Simulation summary

* NiB4 (R-3m), biaxially strained by -0.8% in the (0001) plane: OFR2 computed bandgap 0.00 eV
* MgAgRbS2 (Cmme): HSE computed bandgap 3.19 eV
* InAu3Pd3 (R-3m): r²SCAN computed bandgap 0.00 eV
* CuAs2O4 (P42/mbc): HSE computed bandgap 3.55 eV
* PdCdF6 (R-3): r²SCAN computed bandgap 2.37 eV
* GaCuPt2 (Fm-3m): HSE computed bandgap 0.00 eV
* Bi3LaO4Br4 (Amm2): HSE computed bandgap 3.15 eV
* CdCuF5 (C2/m): PBEsol+DMFT computed bandgap 4.24 eV
* Sn3IrS (C2/c): HSE computed bandgap 0.44 eV
* C12H12BiBr3N2 (P-1): HSE computed bandgap 3.94 eV
* CuBa2O4 (I4/mmm), same cell size and shape as Ba2AgO4: WC computed bandgap 0.00 eV
* (110) Hf3Si surface (I-4), film thickness 7.6 Å: HSE computed bandgap 0.00 eV